DFT results

1. rock-salt potassium fluoride (100)/hexagonal gallium nitride (10$\bar{1}$0) interface, lattice match 2: r2SCAN+rVV10 with HSE06 band edges hole barrier from KF into GaN -4.08 eV, electron barrier from GaN into KF 1.13 eV
2. Al$_4$Bi$_2$O$_9$ (Pbam, orthorhombic): r2SCAN with HSE06 band edges p-type Fermi-level pinning energy relative to the valence band maximum 0.61 eV, n-type Fermi-level limit below the conduction band edge 0.81 eV
3. BaMo$_{0.5}$Sn$_{0.5}$(PO$_4$)$_2$ (P$\bar{1}$, triclinic), chemically disordered alloy: HSE06 hybrid DFT calculated VBM–CBM gap 2.1 eV
4. ordered BaGe$_{2.5}$Si$_{1.5}$O$_9$ (P$\bar{6}$, hexagonal), hole carriers: HSE06 with spin–orbit coupling Seebeck coefficient (1e+18 cm⁻³ doping, 300 K) 702 uV/K, Seebeck coefficient (1e+19 cm⁻³ doping, 300 K) 503 uV/K, Seebeck coefficient (1e+20 cm⁻³ doping, 300 K) 305 uV/K, Seebeck coefficient (1e+21 cm⁻³ doping, 300 K) 108 uV/K
5. GeRuTi (Ima2, orthorhombic), hole carriers: r2SCAN with spin–orbit coupling (remark: The undoped crystal's own electrons and holes change the coefficient by 10 μV/K or more up to 10²¹ per cm³ at 300 K, up to 10²¹ at 600 K and up to 10²¹ at 900 K, and the second set's often at heavier doping and lower temperature too. Those values, of which some even have their sign reversed, hang on the overlap, and on giving electrons and holes the same relaxation time. HSE06 gives these bands no gap) Seebeck coefficient (1e+18 cm⁻³ doping, 300 K) 1 uV/K, Seebeck coefficient (1e+19 cm⁻³ doping, 300 K) 1 uV/K, Seebeck coefficient (1e+20 cm⁻³ doping, 300 K) 1 uV/K, Seebeck coefficient (1e+21 cm⁻³ doping, 300 K) 2 uV/K
6. amorphous Hf$_{0.1818}$Si$_{0.1818}$N$_{0.1818}$O$_{0.4545}$, Ge at the Si position, mean of the individual site values: HSE06 hybrid DFT (remark: this method missed its lab check in oxides; a learned potential made the glass; only 1 of 6 sites gave a value) vertical charge transition level above the VBM, charge 0 to +1 -0.38 eV, energy separation from the vertical 0 → +1 level up to the conduction band edge 4.69 eV
7. AcAt$_2$H (R3m, rhombohedral): r2SCAN shifted to the HSE06 gap with spin–orbit coupling long-wavelength refractive index 2.33, high-frequency dielectric constant 5.45, 589 nm refractive index 2.48, long-wavelength birefringence 0.024, birefringence (λ = 589 nm) 0.027, Abbe no. 12
8. BaCa$_2$MgO$_8$Si$_2$ (P$\bar{3}$, trigonal), N at the O position, Wyckoff site 6g, x = 0.12, y = 0.35, z = 0.68: r2SCAN with HSE06 band edges no. of unpaired e⁻ (charge +1) 2, no. of unpaired e⁻ (charge 0) 1, no. of unpaired e⁻ (charge -1) 0.00
9. AlCa$_3$GaSn$_2$ (Imm2, orthorhombic): r2SCAN meta-GGA gallium electric field gradient (V$_{zz}$) -4.54 ×10²¹ V/m², gallium electric field gradient (EFG) asymmetry parameter 0.01, magnitude of the Ga quadrupole coupling constant 18.8 MHz, highest ν$_{NQR}$(Ga) 9.39 MHz, aluminum electric field gradient (V$_{zz}$) -1.49 ×10²¹ V/m², aluminum electric field gradient (EFG) asymmetry parameter 0.42
10. As$_2$InSe$_3$Y$_6$ (C2/m, monoclinic): r2SCAN+rVV10 indium electric field gradient (V$_{zz}$) 12.9 ×10²¹ V/m², indium electric field gradient (EFG) asymmetry parameter 0.26, magnitude of the In quadrupole coupling constant 241 MHz, highest ν$_{NQR}$(In) 40.0 MHz, arsenic electric field gradient (V$_{zz}$) 1.91 ×10²¹ V/m², arsenic electric field gradient (EFG) asymmetry parameter 0.23
11. AsBi$_2$Pt$_6$ (C2/m, monoclinic): r2SCAN meta-GGA interband imaginary permittivity ε″ at 0.5 eV 84, interband imaginary permittivity ε″ at 0.75 eV 49, interband imaginary permittivity ε″ at 1 eV 41, interband imaginary permittivity ε″ at 1.25 eV 35, interband imaginary permittivity ε″ at 1.5 eV 31, interband imaginary permittivity ε″ at 2 eV 26
12. AlOSc$_3$ (Pmmm, orthorhombic): DFT (PBEsol) frequency of the lowest Γ-point optical mode (negative values denote imaginary frequencies) 160.7 1/cm, e-ph coupling constant 0.277, electron mean free path at 300 K 6.239 nm
13. AsBeLi(11$\bar{2}$0) surface (P6$_3$mc, hexagonal), slab thickness = 3.8 Å: HSE06+BSE binding energy of the first direct exciton 0.854 eV, E$_X$ (lowest bright state) 1.344 eV
14. SrPb (Cmcm): r2SCAN meta-GGA interband imaginary permittivity ε″ at 3 eV 13, interband imaginary permittivity ε″ at 5 eV 4.9
15. CrCuRbSTe$_2$ (P2$_1$/m, monoclinic): r2SCAN+rVV10 local magnetic moment on Cr 2.79 Bohr magnetons, local magnetic moment on S -0.12 Bohr magnetons
16. BeMgTe$_2$ (I$\bar{4}$2d, tetragonal): HSE06 hybrid DFT calculated min. direct gap 2.90 eV
17. C7H15NaO7Te (P21): r2SCAN+rVV10 formation energy per atom -0.6 eV per atom
18. F$_7$LaSn (P2$_1$/c, monoclinic), mobile electrons: r2SCAN with spin–orbit coupling Seebeck coefficient (1e+18 cm⁻³ doping, 300 K) -483 uV/K, Seebeck coefficient (1e+19 cm⁻³ doping, 300 K) -288 uV/K, Seebeck coefficient (1e+20 cm⁻³ doping, 300 K) -118 uV/K
19. HOSc (F$\bar{4}$3m, cubic): r2SCAN meta-GGA formation energy per atom -2.4 eV per atom
20. Pt (I4/mmm): r2SCAN meta-GGA bulk modulus K 266 GPa; vs expt.: Pt (Fm-3m): bulk modulus 275.3 GPa
21. TlCdCoCl5 (C2/c): r2SCAN+U+rVV10 shortest Co–Cl bond length 2.27 Å, shortest Cd–Cl bond length 2.50 Å, shortest Tl–Cl bond length 3.10 Å
22. ordered AlP$_{0.8}$Sb$_{0.2}$ (R3m, rhombohedral): DFT (PBEsol) volume 22 Å3/atom
23. Co$_2$GaO$_7$Sr$_2$Y (Ima2, orthorhombic): HSE06 hybrid DFT largest absolute integrated magnetization in any Co atomic sphere 2.50 Bohr magnetons
24. Fe2InBr6Cl2 (P1): r2SCAN+U+rVV10 hole effective mass along [100] 2.2 mₑ
25. Ag$_2$Ba$_2$HfS$_5$ (C2/m, monoclinic): r2SCAN+rVV10 volume 24 Å3/atom
26. CsHg$_2$InTe$_4$ (I222, orthorhombic): HSE06 hybrid DFT volume 43 Å3/atom
27. Pd3PtB2 (Pm): r2SCAN meta-GGA absorption cross section per particle volume (C$_{abs}$/V) for a small sphere immersed in water, 400 to 700 nm 16 μm²/μm³, absorption cross section per particle volume (C$_{abs}$/V) for a small sphere immersed in water, 700 to 1350 nm 7.8 μm²/μm³
28. Au$_3$MgZn$_2$ (Cmmm, orthorhombic): r2SCAN meta-GGA ρλ along the worst axis 11.6 ×10⁻¹⁶ Ω m²
29. Cu$_4$P$_3$Y (P4/nmm, tetragonal): r2SCAN meta-GGA bulk modulus K 121 GPa
30. AgBi$_2$LiS$_4$ (P2/m, monoclinic), missing S atom, lattice site 2m, reduced coordinates (0.24, 0, 0.75): HSE06 hybrid DFT (remark: further charges may be stable) (+2/0) level relative to the valence band maximum 0.45 eV, (+2/0) level's depth below the conduction band minimum 0.73 eV
31. HgZr (P4/mmm, tetragonal): r2SCAN meta-GGA formation energy per atom -0.2 eV per atom
32. Rh2UO6 (P42/mnm), at 300 K: r2SCAN meta-GGA cubic-to-harmonic force ratio in percent at classical thermal displacements 14, percentage share of four-phonon interactions in the scattering of heat-conducting phonons 3, off-diagonal contribution to lattice thermal conductivity in percent 1